We ran r²SCAN on WTaSi4 [No. 12] and found that its interband ε2 (0.5 eV) is 17, its interband ε2 (0.75 eV) is 17, its interband ε2 (1 eV) is 17, its interband ε2 (1.25 eV) is 11, its interband ε2 (1.5 eV) is 9.3 and its interband ε2 (2 eV) is 11.
We ran HSE06 with spin–orbit coupling on BaPdSi [P213] and found that its undoped carriers of each sign (300 K) is 9.6e+20 per cm³, its undoped carriers of each sign (600 K) is 9.9e+20 per cm³ and its undoped carriers of each sign (900 K) is 1e+21 per cm³.
When Nb3TiS8 [No. 12] is calculated with rVV10 (remark: without LO-TO splitting), the highest zone-center phonon is 375 cm⁻¹.
We ran r²SCAN+rVV10, corrected for spin-orbit coupling on rock-salt EuTe [Fm-3m] and found that its formation energy is -2.0 eV per atom. Experiment gives EuTe (Fm-3m) a formation enthalpy of -389.9 kJ/mol.
When Sr2AuAl6Si4 [R-3m] is calculated with r²SCAN, the unscreened plasma energy of free electrons is 2.38 eV, the least unscreened plasma energy over polarisations is 1.68 eV, the lowest plasmon is 13.97 eV, the sunlight absorbed by an opaque piece is 58 %, the daylight through a 10 nm film is 29 % and the width of hyperbolic range is 0.00 eV.
We ran r²SCAN on the (0 0 1) surface plane of AlPt2Li [No. 139] and found that its surface energy is 1.7 J/m².
When CoCrMo [No. 74] is calculated with r²SCAN, the width of hyperbolic range is 0.00 eV and the mean interband ε2 from 800 to 2500 nm is 65.
We ran PBEsol on Nb4Mo3Co2 [P-3m1] and found that its volume is 15 Å³ per atom.
We ran HSE06 with spin–orbit coupling on hole transport in Ti2Ga2O7 [No. 14] and found that its Seebeck coefficient at 300 K (doping 1e+18 per cm³) is 599 μV/K, its Seebeck coefficient at 300 K (doping 1e+19 per cm³) is 402 μV/K, its Seebeck coefficient at 300 K (doping 1e+20 per cm³) is 213 μV/K and its Seebeck coefficient at 300 K (doping 1e+21 per cm³) is 71 μV/K.
When Sn3BaO4 [No. 190] is calculated with r²SCAN, the isochoric specific heat at 298 K is 0.306 J/(g K).
We ran r²SCAN on Sn13Co4Ca3 [No. 223] (remark: without LO-TO splitting) and found that its highest zone-center phonon is 223 cm⁻¹.
When Nb2LaRb2O7Cl [No. 123] is calculated with HSE06, the calculated band gap is 2.9 eV.